Simulation summary

crystal & symmetry & theory & result \\
\hline
MgHg₄SeTe₄ & R3m & r²SCAN & conventional cell volume (hexagonal axes) 1015 Å³; number of formula units Z 3; volume per atom 33.84 Å³ \\
Al4P3As & Pm & GFN1-xTB (tight binding) & conventional cell volume 171.4 Å³; number of formula units Z 1 \\
gallium hafnium nitride (GaHfN) & I4/mmm & r²SCAN & conventional cell volume (12 atoms) 202.8 Å³; volume per atom 16.90 Å³ \\
rock-salt YSe & - & MACE-MPA-0 (machine-learned potential) & conventional cell volume (Z = 4) 192.7 Å³ \\
CsZnTl4 & Immm & r²SCAN & conventional cell volume (24 atoms) 848.6 Å³ \\
copper indium gallium sulfide (Cu₂InGaS₄) & I-4 & LDA & conventional cell volume 304.8 Å³; number of atoms in the cell 16 \\
LiSe2 & P21/c & r²SCAN & conventional cell volume 288.8 Å³; number of formula units Z 4 \\
cubic CsPbCl₃ & Pm-3m & SevenNet-l3i5 (machine-learned potential) & conventional cell volume 188.9 Å³; number of formula units Z 1 \\
indium thallium selenide (InTlSe₂) & I4/mcm & LDA & conventional cell volume 395.6 Å³; number of atoms in the cell 16 \\
Mg-Zr-Cu compound Mg₂ZrCu & I4/mmm & EAM (force field) & conventional cell volume (16 atoms) 302.1 Å³ \\
schmitterite (UTeO₅) & - & r2SCAN+rVV10 & conventional cell volume (Z = 4) 415.0 Å³ \\
calcium titanium nitride (CaTiN₂) & P4/nmm & r²SCAN & conventional cell volume (8 atoms) 107.4 Å³; volume per atom 13.43 Å³ \\
α-Zn2V2O7 & C2/c & r²SCAN & conventional cell volume 579.0 Å³; number of formula units Z 4; volume per atom 13.16 Å³ \\
Cr-Re compound Cr₅Re₂ & I4/mmm & GGA-PBEsol & conventional cell volume (14 atoms) 170.0 Å³ \\
indium vanadium oxide (In₃VO₆) & R-3 & HSE06 & conventional cell volume (hexagonal axes, 60 atoms) 739.2 Å³ \\
KIn₃P₂Te₂ & P-4m2 & GGA-PBEsol & conventional cell volume 262.4 Å³; number of atoms in the cell 8 \\